Simulation summary

InGaAlSb₃ (space group No. 38), substitutional Si impurity at the Al site (SiAl), 1 in 4 by r2SCAN meta-GGA -> substitution energy 0.81 eV